* NaY2Zn8In [Pmm2]: CHGNet 0.3.0 (machine-learned potential) unit-cell volume 233.6 Å³, number of atoms in the cell 12